Simulation summary

Calculations on NbCr<sub>3</sub>C<sub>4</sub> [Pm-3m] with r2SCAN (remark: doubtful: the cell and its end members may not have kept one structure) yield an energy of mixing from NbC and CrC in the Fm-3m structure of 60.00 meV/atom.